KF in #194 was studied in DD-r²SCANH, where its DD-r2SCANH minimum direct gap minus fundamental gap equals 0.00 eV.
Ga7Te10 in R32 was studied in DD-r²SCANH with spin-orbit coupling, where its DD-r2SCANH minimum direct gap minus fundamental gap equals 0.08 eV.
Within DD-r²SCANH with spin-orbit coupling, YBiO4 in P2/c is found to have a DD-r2SCANH minimum direct gap minus fundamental gap of 0.06 eV.
PdO2 in #164 was studied in DD-r²SCANH with spin-orbit coupling, where its DD-r2SCANH minimum direct gap minus fundamental gap equals 0.49 eV.
Zn2Cd2TeSe3 in #5 was studied in DD-r²SCANH with spin-orbit coupling, where its DD-r2SCANH minimum direct gap minus fundamental gap equals 0.00 eV.
Within DD-r²SCANH with spin-orbit coupling, Zn3CaO4 in #8 is found to have a DD-r2SCANH minimum direct gap minus fundamental gap of 0.00 eV.
Within DD-r²SCANH, geikielite (TiMgO3) in #148 is found to have a DD-r2SCANH minimum direct gap minus fundamental gap of 0.02 eV.
Within DD-r²SCANH with spin-orbit coupling, CaZrB2O6 in #148 is found to have a DD-r2SCANH minimum direct gap minus fundamental gap of 0.00 eV.
Within DD-r²SCANH with spin-orbit coupling, inverse spinel SnZn2O4 in #74 is found to have a DD-r2SCANH minimum direct gap minus fundamental gap of 0.00 eV.
AlCdSbS in #160 was studied in DD-r²SCANH with spin-orbit coupling, where its DD-r2SCANH minimum direct gap minus fundamental gap equals 0.00 eV.
Within DD-r²SCANH with spin-orbit coupling, KBaPS4 in Pnma is found to have a DD-r2SCANH minimum direct gap minus fundamental gap of 0.00 eV.
KNaBiS2 in P-1 was studied in DD-r²SCANH with spin-orbit coupling, where its DD-r2SCANH minimum direct gap minus fundamental gap equals 0.06 eV.